Computed values

Calculations on tetragonal MgLa₂CoAg [No. 123] with r2SCAN yield a unit cell volume of 133.0 Å³ and a number of atoms in the cell of 5.
Calculations on monoclinic AlIn₂Ga₃As₆ [No. 8] with MACE-MPA-0 (machine-learned potential) yield a unit cell volume (Z = 2) of 615.4 Å³ and a volume per atom of 25.64 Å³.
Calculations on tetragonal Zr₂PtH₂ [No. 139] with HISS yield a conventional cell volume (Z = 2) of 129.0 Å³ and a volume per atom of 12.90 Å³.
With r²SCAN+rVV10, we obtain for MgBeTe2 [I-42d] a unit-cell volume (16 atoms) of 438.9 Å³.
With r2SCAN, we obtain for monoclinic ordered In₀.₂₅Al₀.₇₅N [No. 8] a cell volume of 185.6 Å³ and a number of atoms in the cell of 16.
Calculations on orthorhombic MgSn₃O₄ [No. 38] with r2SCAN (remark: doubtful: the cells may differ in a second way, such as a distortion that only some of them made, so their differences needn't come from the stated change) yield a cell volume V (16 atoms) of 257.3 Å³.
Calculations on hexagonal CdZrAg [No. 194] with TM yield a unit cell volume of 115.6 Å³, a number of atoms in the cell of 6 and a volume per atom of 19.27 Å³.
Calculations on delafossite PdCoO2 [R-3m] with PBEsol yield a unit cell volume (hexagonal axes, 12 atoms) of 121.0 Å³ and a volume per atom of 10.08 Å³.
With r²SCAN+rVV10, we obtain for orthorhombic TmTe₅ [No. 63] a conventional cell volume of 843.1 Å³ and a number of formula units Z of 4.
Calculations on Na2HgSiSe4 [I-42m] with PBEsol+D3(BJ) yield a unit-cell volume (Z = 2) of 428.6 Å³.
Calculations on Hf2ZrTiO8 [P2/m] with MACE-MPA-0 (machine-learned potential) yield a volume of the conventional unit cell (12 atoms) of 148.2 Å³.
With LAK, we obtain for antifluorite sodium oxide a unit cell volume of 166.0 Å³, a number of atoms in the cell of 12 and a volume per atom of 13.83 Å³.
Calculations on trigonal InB₃N₂P₂ [No. 156] with LDA yield a volume of the conventional unit cell (8 atoms) of 87.29 Å³.
With MACE-MPA-0 (machine-learned potential), we obtain for trigonal MnFe₂ [No. 164] a conventional cell volume (6 atoms) of 67.54 Å³.
With r2SCAN, we obtain for cubic ordered RuGe₀.₅Si₀.₅ [No. 225] a unit cell volume of 208.0 Å³ and a number of atoms in the cell of 16.
With PET-OMAD-S (machine-learned potential), we obtain for trigonal GaAlP₂ [No. 156] a cell volume of 81.21 Å³, a number of formula units Z of 1 and a volume per atom of 20.30 Å³.